First-principles data

Within PBEsol, RuCoNi2Al4 [#25] is found to have a volume of the unit cell (8 atoms) of 96.23 Å³.
Within r²SCAN, Rb2ZrF6 (rubidium hexafluorozirconate) [#164] is found to have a volume of the unit cell of 154.9 Å³, a number of atoms in the cell of 9 and a volume per atom of 17.21 Å³.
HfNbSi4 [#22] was studied in RPBE, where its volume of the unit cell equals 375.3 Å³ and its number of atoms in the cell equals 24.
Nb2TiTaC4 [P3m1] was studied in PBEsol, where its volume of the unit cell equals 99.28 Å³, its number of formula units Z equals 1 and its volume per atom equals 12.41 Å³.
MgTaCu4 [#216] was studied in PBEsol, where its volume of the unit cell equals 321.4 Å³ and its number of atoms in the cell equals 24.
Within EAM (force field), CuPt7Au [#44] is found to have a volume of the unit cell (Z = 2) of 266.4 Å³ and a volume per atom of 14.80 Å³.
CdInAlO4 [#160] was studied in PBEsol, where its volume of the unit cell (hexagonal axes, Z = 3) equals 257.8 Å³.
Within MACE-MPA-0 (machine-learned potential), Fe8Si7Ge [#146] is found to have a volume of the unit cell (hexagonal axes) of 526.9 Å³ and a number of atoms in the cell of 48.
Within r²SCAN, NaCdSb3O6 [P3] is found to have a volume of the unit cell of 218.7 Å³ and a number of atoms in the cell of 11.
Within PBE0, Cs2PbZnF6 [#225] is found to have a volume of the unit cell of 741.2 Å³ and a number of formula units Z of 4.
ScTi3In3 [#176] was studied in PBEsol, where its volume of the unit cell (14 atoms) equals 271.2 Å³.
SrPb4Se2S3 [Immm] was studied in PET-OMat-S (machine-learned potential), where its volume of the unit cell equals 570.5 Å³ and its number of atoms in the cell equals 20.
VMoSi4 [#12] was studied in HSE06, where its volume of the unit cell equals 154.2 Å³ and its number of atoms in the cell equals 12.
Within HSEsol, Co2AgAl2 [#12] (remark: doubtful) is found to have a volume of the unit cell of 137.8 Å³, a number of atoms in the cell of 10 and a volume per atom of 13.78 Å³.
BiTeCl [P63mc] was studied in r²SCAN+rVV10, where its volume of the unit cell equals 198.2 Å³, its number of atoms in the cell equals 6 and its volume per atom equals 33.03 Å³.
Sn3S2Se2Te2 [#156] was studied in rVV10, where its volume of the unit cell equals 250.3 Å³, its number of formula units Z equals 1 and its volume per atom equals 27.81 Å³.
LiNbSO6 [#146] was studied in r²SCAN, where its volume of the unit cell (hexagonal axes, 27 atoms) equals 256.5 Å³.
CdZn3Te4 [#156] was studied in bond-order (force field), where its volume of the unit cell equals 231.4 Å³ and its number of formula units Z equals 1.
Within PBEsol, Ni3CuAl4 [#123] is found to have a volume of the unit cell (8 atoms) of 95.93 Å³ and a volume per atom of 11.99 Å³.
Within r²SCAN, PrNdCo4 [Pmmm] is found to have a volume of the unit cell of 114.5 Å³ and a number of atoms in the cell of 6.
AgNiO2 [C2/m] was studied in r²SCAN, where its volume of the unit cell (Z = 6) equals 281.3 Å³.
Ga3Al4P3As4 [R3m] was studied in r²SCAN, where its volume of the unit cell (hexagonal axes, Z = 3) equals 914.6 Å³.
Rb2KPtH3 [#123] was studied in r²SCAN+rVV10, where its volume of the unit cell (7 atoms) equals 160.1 Å³.
Within PBE, YPd2Si2 [#139] is found to have a volume of the unit cell (10 atoms) of 172.5 Å³.
Within optB86b-vdW, PbBi [#129] is found to have a volume of the unit cell of 127.7 Å³ and a number of atoms in the cell of 4.
Na2Ag(CO3)2 [#14] was studied in r²SCAN, where its volume of the unit cell equals 276.3 Å³ and its number of formula units Z equals 2.
HfTa3C2As2 [#156] was studied in r²SCAN, where its volume of the unit cell equals 116.1 Å³ and its number of formula units Z equals 1.
Os2AlInO8 [P-1] was studied in MACE-MPA-0 (machine-learned potential), where its volume of the unit cell equals 133.5 Å³ and its number of formula units Z equals 1.
Within HSE12, Ti2AlCu [#123] is found to have a volume of the unit cell of 60.56 Å³ and a number of formula units Z of 1.
W3O7(PO4) [#19] was studied in r²SCAN, where its volume of the unit cell (Z = 4) equals 829.2 Å³ and its volume per atom equals 13.82 Å³.
HgP2 [#33] was studied in PET-OMat-S (machine-learned potential), where its volume of the unit cell equals 286.5 Å³ and its number of atoms in the cell equals 12.
Within optB88-vdW, B2 RhMg is found to have a volume of the unit cell (2 atoms) of 30.64 Å³.